Crystal & Space group & Functional & Remark & Result \\
\hline
CrMnRuGe & No. 216 & r²SCAN & - & bulk modulus 164 GPa \\
MgHfCoNi & F-43m & r2SCAN with spin–orbit coupling & - & orbital moments (spins along c, Co) 0.061 μB; orbital moments (spins along c, Ni) 0.033 μB; orbital moments (spins along a, Co) 0.056 μB; orbital moments (spins along a, Ni) 0.010 μB \\
In$_2$Al$_2$S$_2$TeSe & No. 6 & TASK & - & mean electron mass 0.46 electron masses \\
Ba$_2$MnO$_4$ & No. 139 & HSE03 & not the ground state & net moment 0.43 μB per atom \\